Calculated properties

sodium orthotitanate (Na₄TiO₄) (space group No. 63) was studied in PBE0, where its unit cell volume (36 atoms) equals 504.0 Å³.

copper thiophosphate (Cu₃PS₄) (space group No. 215) was studied in r2SCAN, where its unit cell volume (8 atoms) equals 137.4 Å³.

Sc3SbTe6 (space group R3m) was studied in vdW-DF-cx, where its unit cell volume (hexagonal axes, Z = 3) equals 910.2 Å³.

Within r²SCAN+U+rVV10, Ti₂CrO₅ (space group No. 2) is found to have a unit cell volume of 167.5 Å³ and a number of atoms in the cell of 16.